First-principles data

Pd2PtCu [Cmmm, #65] was studied in DFT-r2SCAN, where its cell volume V (8 atoms) equals 114.1 Å³ and its volume per atom equals 14.26 Å³.
NdPt2B [P6222, #180] was studied in DFT-r2SCAN, where its cell volume V equals 205.8 Å³ and its number of formula units Z equals 3.